{"compound": "tetragonal FrLiMnSe₂", "space_group": "#119", "method": "HSE06 hybrid DFT", "calculated smallest direct gap [eV]": 3.33, "calculated band gap in the presence of spin-orbit coupling [eV]": 3.10}
{"compound": "orthorhombic CoGa₂Ni", "space_group": "#63", "method": "r2SCAN meta-GGA", "Ga 4p orbital occupancy per atom": 2.4, "centroid of the occupied Ga 4p PDOS (EF = 0) [eV]": -4.80}
{"compound": "cubic CoCr₄InSe₈", "space_group": "#216", "method": "r2SCAN meta-GGA", "volumetric mass density [g/cm³]": 5.57}
{"compound": "monoclinic AsIrZr₂", "space_group": "#11", "method": "r2SCAN meta-GGA", "absorptive part of the interband relative permittivity at 0.5 eV": 52, "absorptive part of the interband relative permittivity at 0.75 eV": 26, "absorptive part of the interband relative permittivity at 1 eV": 19, "absorptive part of the interband relative permittivity at 1.25 eV": 19, "absorptive part of the interband relative permittivity at 1.5 eV": 20, "absorptive part of the interband relative permittivity at 2 eV": 18}